When HfVIr [Imma] is calculated with r2SCAN meta-GGA, the 11 component of the elastic stiffness tensor in Voigt notation is 324 GPa, the 12 component of the elastic stiffness tensor in Voigt notation is 124 GPa, the 13 component of the elastic stiffness tensor in Voigt notation is 216 GPa, the 22 component of the elastic stiffness tensor in Voigt notation is 451 GPa, the 23 component of the elastic stiffness tensor in Voigt notation is 125 GPa and the 33 component of the elastic stiffness tensor in Voigt notation is 342 GPa.
When Mn2O3 [Pbca] is calculated with r2SCAN+U, the calculated band gap is 0.11 eV. Measurements on Mn2O3 (ζ, perovskite, P-1) find a band gap of 0.45 eV (direct).
We ran r2SCAN with HSE06 band edges on a Mg_La center in lanthanum copper oxysulfide [P4/nmm] (under the most favorable growth conditions for the defect) and found that its energy of formation for net charge 0 with the electron chemical potential at the VBM is 1.67 eV and its energy of formation for net charge -1 with the electron chemical potential at the VBM is 1.71 eV.
When Mg₃In₁₁ [Immm] is calculated with r2SCAN meta-GGA, the NN In–In separation is 3.06 Å and the dNN(Mg–In) is 3.14 Å.
We ran HSE06 hybrid DFT on the (010) surface of Pb2HgCrO6 [P-1] (ending in O over O and CrO, from the bulk band edges) and found that its valence band maximum below the vacuum level is 6.83 eV.
We ran r2SCAN shifted to the HSE06 gap on enargite-type copper thiophosphate and found that its calculated absorption onset relative to the band gap is 0.17 eV, its optical absorption edge at 10 μm⁻¹ (direct transitions only) is 2.82 eV, its direct absorption coefficient at 589 nm is 0.00 per μm and its maximum theoretical PV efficiency for a 0.5-micrometer-thick absorber (direct absorption only) is 13.2 %.
When C20H38N2O8 [P-1] is calculated with r2SCAN+rVV10, the electron density-of-states effective mass is 5.8 m_e, the effective conduction band density of states (300 K) is 3.5e+20 cm⁻³, the spacing of the two lowest CBs is 0.00 eV, the valence-band hole effective mass is 7.6 m_e, the hole DOS mass mdh is 7.5 m_e and the hole effective density of states (Nv) at 300 K is 5.2e+20 cm⁻³.
When La₂RuAgZn [P2₁/m] is calculated with r2SCAN meta-GGA, the ρλ product along the least favorable axis is 27.3 ×10⁻¹⁶ Ω m².
We ran HSE06 hybrid DFT on Si 2p3/2 core electrons in pseudowollastonite-type strontium metasilicate and found that its core-level-to-VBM binding energy difference is 98.47 eV.
We ran r2SCAN meta-GGA on Y12Ni6Ga [Im-3] and found that its on-site magnetic moment m_Ni is 0.07 μ_B.
When MgTe₂(110) (Pa3̄) covered by Rh₂O₃(001) (Pbcn) is calculated with r2SCAN+rVV10 with HSE06 band edges, the Ev(Rh₂O₃) - Ev(MgTe₂) is -0.963 eV and the Ec(Rh₂O₃) - Ec(MgTe₂) is -0.143 eV.
When C14H11F2N3S [P-1] is calculated with r2SCAN+rVV10 shifted to the HSE06 gap, the optical absorption edge at 1 μm⁻¹ (direct transitions only) is 4.32 eV, the calculated absorption onset relative to the band gap is 0.03 eV, the optical absorption edge at 10 μm⁻¹ (direct transitions only) is 4.32 eV, the direct absorption coefficient at 589 nm is 0.00 per μm and the maximum theoretical PV efficiency for a 0.5-micrometer-thick absorber (direct absorption only) is 0.0 %.
We ran r2SCAN meta-GGA on Ca₂MgIn₉ [P4/mmm] and found that its optical absorption per unit volume of a small spherical particle in water between 400 and 700 nm is 8.0 μm²/μm³ and its optical absorption per unit volume of a small spherical particle in water between 700 and 1350 nm is 1.6 μm²/μm³.
We ran HSE06 hybrid DFT on CsUTiTe₅ [Pmma] and found that its density of states N(E) averaged over approximately EF ± 0.4 eV is 0.260 states/eV per atom, its spin polarisation of the electronic states near the Fermi level is 10.28 % and its largest local magnetic moment (spin contribution) is 1.990 μ_B.
When selenium [P2₁2₁2₁] is calculated with r2SCAN with spin–orbit coupling, the spin splitting ΔEVB is 20 meV, the spin-splitting coefficient αVB is 0.21 eV Å and the conduction-band spin splitting is 34 meV.
We ran r2SCAN meta-GGA on bismuth metaphosphate [P2₁/c] (at T = 600 K) and found that its frequency at which the normalised accumulated lattice thermal conductivity reaches 50% is 45 cm-1.
We ran HSE06 hybrid DFT on Hᵢ–Re_W in 2H-tungsten disulfide [P6₃/mmc] and found that its (2+/0) thermodynamic transition level below the conduction band edge is 1.27 eV.
When 4H-tin disulfide is calculated with r2SCAN+rVV10, the mean atomic volume is 23.1 A^3/atom.
When LaOS [Cmce] (at 300 K) is calculated with r2SCAN meta-GGA, the a-axis κph within one 100 nm crystallite is 2.0 W/(m K), the intragranular κ_lat along the b axis (grain size 100 nm) is 4.9 W/(m K) and the lattice thermal conductivity κL of an individual 100 nm crystallite along the c axis is 4.8 W/(m K).
When C₁₆H₁₄F₂O₃S [P1] is calculated with HSE06 hybrid DFT, the calculated smallest direct gap is 4.00 eV and the calculated Eg^SOC is 3.97 eV.
We ran r2SCAN+rVV10 on IrBi₂ [Pnnm] and found that its mean atomic volume is 25.0 A^3/atom.
When PdAuGa₄ [I4₁/amd] is calculated with r2SCAN meta-GGA, the Pd 4d projected DOS at the Fermi level (states/eV per Pd atom) is 0.18, the Au 5d projected DOS at the Fermi level (states/eV per Au atom) is 0.085, the Ga 4s projected DOS at the Fermi level (states/eV per Ga atom) is 0.11 and the Ga 4p projected DOS at the Fermi level (states/eV per Ga atom) is 0.32.
We ran DFT-LDA on niobium monoboride [Pnma] and found that its calculated band gap is 0.00 eV. As measured, NbB (B_f, Cmcm) has a band gap of 0 eV (a metal, no gap).
When pyrite iron disulfide (at T = 300 K) is calculated with r2SCAN meta-GGA, the size of cubic forces relative to harmonic forces in per cent for classical thermal motion is 10, the four-phonon scattering as a percentage of all scattering of heat-carrying phonons is 6 and the percentage of κ_lat carried by phonon coherences is 1.
When Y₅Ir₄Ag [P4/mmm] is calculated with r2SCAN meta-GGA, the real dielectric function ε1(633 nm) is -9.4 and the imaginary dielectric function ε2(633 nm) is 9.0.
When a TiAlN₂(001) (P4/mmm) [rock salt (100)]/RuO₂(110) (P4₂/mnm) junction is calculated with r2SCAN+rVV10, the work of separation is 3.45 J m⁻², the minimum interfacial distance is 1.73 Å and the V_CPD is -2.84 eV.
When Rb₃ScU₂S₆ [C2/m] is calculated with r2SCAN+rVV10, the electronic DOS at the Fermi energy is 0.099 per eV per atom.
When TaMoGa [I4mm] is calculated with r2SCAN meta-GGA, the unscreened Drude plasma frequency ħω_p is 2.92 eV, the smallest eigenvalue of the unscreened plasma frequency tensor is 2.69 eV, the lowest volume plasmon energy Ep is 20.53 eV, the interband threshold energy Eib is 0.31 eV, the total solar absorptance of an opaque surface is 46 % and the daylight transmittance of a 10 nm film is 18 %.
We ran r2SCAN meta-GGA on Ba2Sc2O5 [Ima2] and found that its bulk modulus B0 is 108 GPa.
When a N_O center in ruthenium tetracarbonyl [Ibam] (on the 8j site with fractional coordinates 0.09, 0.4, 0) is calculated with r2SCAN+rVV10 with HSE06 band edges (remark: further charges may be stable), the N_unpaired (q = 0) is 1 and the N_unpaired (q = -1) is 0.00.
We ran r2SCAN+rVV10 and r2SCAN on NiP₂Se₆ [C2] and found that its 46 component of the elastic stiffness tensor in Voigt notation is -0.4 GPa.
When the B-terminated ReB₂(0001)/Ba(110) interface is calculated with r2SCAN+rVV10, the work of separation is 2.17 J m⁻², the work of adhesion Wad (at most 2γ_metal) is 0.80 J m⁻², the contact angle θ is 0 ° and the film–substrate separation is 2.39 Å.